First-principles data

Calculations on RbCsSeF6 (P3m1) with DFT (r2SCAN) yield a volume of 17.8 Å³/atom. With DFT (r2SCAN), we obtain for K2Sb2SSe3 (P1) a volume of 32.6 Å³/atom.